{"formula": "Ba2SrAg", "sg": "Pnma", "xc": "PET-OMat-S (machine-learned potential)", "unit-cell volume (Z = 4) [Å³]": 767.0, "volume per atom [Å³]": 47.94}